Computed values

| Formula | Space group | System | Method | Result |
|---|---|---|---|---|
| triclinic Na$_4$CoO$_4$ | P$\bar{1}$ | (110) surface plane, outermost layer Na, subsurface O | r2SCAN+U | sphere-integrated magnetisation of the outermost oxygen atoms 0.40 Bohr magnetons; sphere-integrated magnetisation of the outermost cobalt atoms 2.97 Bohr magnetons |
| tetragonal Ag$_2$Cu$_2$O$_3$ | I4$_1$/amd | (112) surface plane, outermost layer half a layer of AgCuO$_2$, subsurface AgCuO | DFT-r2SCAN | sphere-integrated magnetisation of the outermost copper atoms 0.49 Bohr magnetons |